First-principles data

crystal  symmetry  functional  remark  result
Sn5Te3SeS  R3m  HSE06 hybrid DFT  without spin-orbit coupling  calculated electronic band gap 0.12 eV
alluaudite Fe$_{2}$MnNaO$_{12}$P$_{3}$  -  r2SCAN+U  -  elastic constant C$_{46}$ 5.7 GPa